Computed values

Task: estimate the r²SCAN result for Ba<sub>3</sub>Zn<sub>6</sub>Si<sub>4</sub>TeO<sub>20</sub> [C2/m, monoclinic].
Answer: elastic tensor component C<sub>11</sub> 148 GPa, elastic tensor component C<sub>12</sub> 77.6 GPa, elastic tensor component C<sub>13</sub> 76.1 GPa, elastic tensor component C<sub>22</sub> 176 GPa, elastic tensor component C<sub>23</sub> 93.5 GPa and elastic tensor component C<sub>33</sub> 180 GPa

Task: estimate the r²SCAN result for Ti<sub>2</sub>NiIrCu<sub>2</sub>Ga<sub>2</sub> [P-4m2, tetragonal].
Answer: elastic tensor component C<sub>11</sub> 277 GPa, elastic tensor component C<sub>12</sub> 91.2 GPa, elastic tensor component C<sub>13</sub> 171 GPa, elastic tensor component C<sub>33</sub> 200 GPa, elastic tensor component C<sub>44</sub> 92.7 GPa and elastic tensor component C<sub>66</sub> 15.8 GPa